When rock salt SrS (Fm-3m) is calculated with PBEsol, the unit cell volume is 213.4 Å³ and the number of formula units Z is 4. When monoclinic SiP (C2/m) is calculated with vdW-DF3-opt2, the unit cell volume (Z = 12) is 483.4 Å³. When tetragonal CrPt₇ (I4/mmm) is calculated with PBEsol, the unit cell volume (16 atoms) is 234.8 Å³. When rhombohedral K₆MgSi₈ (R-3) is calculated with r2SCAN, the unit cell volume (hexagonal axes) is 1443 Å³ and the number of formula units Z is 3. When tetragonal Mg₂AuNi (P4/mmm) is calculated with LDA, the unit cell volume is 59.85 Å³, the number of formula units Z is 1 and the volume per atom is 14.96 Å³. When tetragonal SrS₂ (I4/mcm) is calculated with r2SCAN, the cell volume is 288.5 Å³, the number of atoms in the cell is 12 and the volume per atom is 24.04 Å³. We ran PET-OMat-S (machine-learned potential) on cubic FeIr₃ (Pm-3m) (remark: not the ground state) and found that its conventional cell volume (Z = 1) is 55.66 Å³. We ran GFN1-xTB (tight binding) on rhombohedral Cu₆Pb (R-3m) (remark: doubtful: it relaxed to a cell whose proportions differ from the given one's by over 8%) and found that its unit cell volume (hexagonal axes) is 333.1 Å³, its number of formula units Z is 3 and its volume per atom is 15.86 Å³. When TiRuAl (Cmcm) is calculated with PBEsol, the unit cell volume is 179.4 Å³, the number of atoms in the cell is 12 and the volume per atom is 14.95 Å³. When orthorhombic MoSnPb (Ima2) is calculated with LDA, the unit cell volume is 247.1 Å³ and the number of formula units Z is 4. When tetragonal BaGaSi (P4/nmm) is calculated with PBEsol, the cell volume (Z = 2) is 158.9 Å³. We ran r2SCAN on orthorhombic MgAs (Pbca) and found that its conventional cell volume (16 atoms) is 359.4 Å³. We ran HSE06+D3 on monoclinic NaSbTeSe (Cm) and found that its unit cell volume is 220.2 Å³ and its number of atoms in the cell is 8. When tetragonal MgCdS₂ (I4₁/amd) is calculated with PBEsol, the unit-cell volume is 298.4 Å³ and the number of formula units Z is 4. We ran r2SCAN+rVV10 on monoclinic CsAuBr₄ (C2/c) and found that its volume of the conventional unit cell (24 atoms) is 843.1 Å³. We ran r2SCAN on Pd2SeS (P-4m2) and found that its unit cell volume is 81.28 Å³, its number of atoms in the cell is 4 and its volume per atom is 20.32 Å³. When monoclinic Ca₂AuZn₃ (Cm) is calculated with r2SCAN+SOC, the conventional cell volume (12 atoms) is 249.6 Å³. When Heusler LuCu₂In (Fm-3m) is calculated with PBEsol, the unit cell volume (Z = 4) is 268.0 Å³. We ran PBEsol on orthorhombic TaWMo₂Ge₄Si₄ (Imm2) and found that its volume of the unit cell (Z = 2) is 344.0 Å³. We ran r2SCAN+rVV10 on monoclinic CsAlTe₂ (C2/c) and found that its unit cell volume is 639.7 Å³ and its number of atoms in the cell is 16. When ScNb5C6 (C2/m) is calculated with r2SCAN, the unit cell volume is 272.6 Å³ and the number of formula units Z is 2. We ran SevenNet-l3i5 (machine-learned potential) on PtCoGeSi (Pm) and found that its volume of the unit cell is 113.4 Å³, its number of formula units Z is 2 and its volume per atom is 14.18 Å³. When tetragonal Sc₈Ta (I4/mmm) is calculated with r2SCAN, the unit cell volume is 428.6 Å³ and the number of formula units Z is 2. We ran HSE06 on CsRbPtC2 (P3m1) and found that its cell volume is 141.0 Å³ and its number of atoms in the cell is 5. We ran r2SCAN on orthorhombic K₂MgBeP₂ (Ibam) and found that its unit-cell volume is 532.3 Å³, its number of atoms in the cell is 24 and its volume per atom is 22.18 Å³. When YB4 (P4/mbm) is calculated with revPBE+D3, the conventional cell volume (20 atoms) is 196.6 Å³ and the volume per atom is 9.830 Å³. We ran PBEsol on monoclinic Cu₂CrInO₄ (C2/m) (remark: not the ground state) and found that its cell volume V (16 atoms) is 194.1 Å³. When MgZr2N3 (Pnma) is calculated with r2SCAN, the unit cell volume is 277.4 Å³ and the number of atoms in the cell is 24. We ran r2SCAN+rVV10 on orthorhombic Ba₂BiSe₄ (Pbam) and found that its cell volume is 458.1 Å³ and its number of atoms in the cell is 14. We ran PBEsol on trigonal NaCaLaBr₆ (P3) and found that its volume of the unit cell is 244.2 Å³ and its number of formula units Z is 1. When trigonal FeCo₂Si₆ (P-3m1) is calculated with PET-OMat-S (machine-learned potential), the volume of the unit cell is 116.4 Å³, the number of formula units Z is 1 and the volume per atom is 12.94 Å³. We ran r2SCAN on Be3Sb2O6 (I-43m) and found that its cell volume V is 517.9 Å³ and its number of atoms in the cell is 44.